Calculated properties

With r2SCAN, we obtain for BaPd₃Te₂ [#12] a theoretical band gap with SOC of 0.00 eV.

Calculations on ScPS4 [P-1] with r2SCAN+rVV10 yield a ΔE_hull of 0.0 meV atom⁻¹, an atomisation energy per atom of 4.44 eV/atom and a density ρ of 2.57 g/cm3.

With r2SCAN, we obtain for YSc₂Ni₄Ge₄ [#71] a 400–700 nm absorption cross section per volume of a sphere in water in the small-particle limit of 13 μm²/μm³ and a 700–1350 nm absorption cross section per volume of a sphere in water in the small-particle limit of 4.3 μm²/μm³.

Calculations on K₄Si₂₃ clathrate with LAK yield a formation energy of 0.03 eV/atom.

Calculations on V_Te in LaCuTeS [#14] with HSE06 (remark: further charges may be stable) yield a charge-state transition level (0/2+) referenced to the VBM of 0.84 eV and a charge-state transition level (0/2+) under the CBM of 0.22 eV.

With PBEsol, we obtain for In2Ga2AsSb3 [Pmm2] (+1% biaxial strain in the (100) plane) (remark: without LO-TO splitting) a highest-frequency Γ mode without LO–TO splitting of 218 cm-1.

Calculations on ScInBr₄ [#12] with r2SCAN+rVV10 shifted to the HSE06 gap yield a static refractive index n(0) of 2.15, a high-frequency relative permittivity of 4.61, a refractive index at a wavelength of 589 nm of 2.29, a long-wavelength birefringence of 0.249, a birefringence (λ = 589 nm) of 0.367 and a direct absorption onset at α = 1 μm⁻¹ of 2.99 eV.

Calculations on Li₂CdPbO₄ [#121] with SevenNet-0 (machine-learned potential) (remark: doubtful: it relaxed to a cell whose proportions differ from the given one's by over 8%; without LO-TO splitting) yield a highest-frequency Γ mode without LO–TO splitting of 511 cm-1.

With HSE06, we obtain for VCoRuSi [F-43m] an electron DOS effective mass of 0.66 m₀, an effective density of states in the conduction band at 300 K of 1.4e+19 cm^-3, a mh* of 1.5 m₀, a hole density-of-states effective mass of 4.3 m₀ and a VB effective density of states at 300 K of 2.2e+20 cm^-3.

With r2SCAN, we obtain for 119Sn Mössbauer spectroscopy of Sr₂Pt₃Zn₄Sn [#115] a Sn IS vs. CaSnO₃ or SnO₂ of 1.82 mm/s, a QS(Sn) of 0.94 mm/s, an electric field gradient Vzz at Sn of -11.3 ×10²¹ V/m² and an EFG asymmetry parameter η at the Sn site of 0.00.

Calculations on meyerhofferite (CaB₃O₃(OH)₅·H₂O) with r2SCAN and r2SCAN+rVV10 yield a total (electronic + ionic) dielectric constant of 4.9.

Calculations on RbUSeS [#160] with r2SCAN+rVV10 yield an imaginary part of the dielectric constant due to interband transitions at 0.5 eV of 9.2, an imaginary part of the dielectric constant due to interband transitions at 0.75 eV of 5.9, an imaginary part of the dielectric constant due to interband transitions at 1 eV of 3.6, an imaginary part of the dielectric constant due to interband transitions at 1.25 eV of 2.3, an imaginary part of the dielectric constant due to interband transitions at 1.5 eV of 2.9 and an imaginary part of the dielectric constant due to interband transitions at 2 eV of 1.1.

Calculations on Zr3AlN [Cmcm] with r2SCAN yield a ħω_p,a of 5.3 eV, a b-axis plasma energy of 1.8 eV and an ωp (E ∥ c) of 3.1 eV.

With r2SCAN, we obtain for Sc4BBr3Cl2 [C2/m] an atomic volume of 22.7 Å³ per atom.

With r2SCAN+U, we obtain for NaSr2CeF8 [I-4m2] a net magnetization of 0.08 μ_B/atom.

With MACE-MPA-0 (machine-learned potential), we obtain for CaGa₂O₄ [#11] a wavenumber of the lowest-lying optical phonon at the Brillouin zone centre (negative if imaginary) of 109.1 cm-1.

With r2SCAN, we obtain for Ti₄FeIr₅ [#123] a mean net atomic charge of Ti from Bader analysis of 1.57 e, a mean net atomic charge of Fe from Bader analysis of 0.61 e and a mean net atomic charge of Ir from Bader analysis of -1.38 e.

With HSE06, we obtain for LiPF₆ [#148] a theoretical minimum direct band gap of 10.79 eV and a theoretical band gap with SOC of 10.78 eV.

With r2SCAN+U and HSE06, we obtain for CaCr₂O₄ [#62] a strongest IR peak position of 476 cm-1, an absolute infrared intensity of the most intense band of 753 km/mol, a combined IR intensity of all vibrational modes of 5143 km/mol and an ωLO,max of 728 cm-1.

Calculations on Na₄HgO₃ [#15] with HSE06 yield a formation energy of -1.07 eV/atom.

With PBEsol+DMFT, we obtain for CsCl-type CoAl a largest long-lived d-shell local moment in the paramagnetic state of 0.146 μB and a largest equal-time local magnetic moment of any d shell of 1.313 μB.

With r2SCAN, we obtain for amorphous Al68Si27Y5 oxide (remark: a learned potential made the glass) an energy of formation (E_form) of -3.083 eV/atom.

Calculations on Mg₂ZnBN₃ [#194] (temperature: 300 K) with r2SCAN yield a lattice thermal conductivity along the a axis of 39 W/m·K, a lattice contribution to the b-axis thermal conductivity of 39 W/m·K and a lattice thermal conductivity along [001] of 17 W/m·K.

Calculations on the amorphous Al₀.₆Ti₀.₄O₁.₇/GaSb interface with r2SCAN with hybrid band edges (remark: a learned potential made the glass; this method failed its lab check) yield an electron barrier from GaSb into Al₀.₆Ti₀.₄O₁.₇ of 1.525 eV and a hole barrier from GaSb into Al₀.₆Ti₀.₄O₁.₇ of 3.812 eV.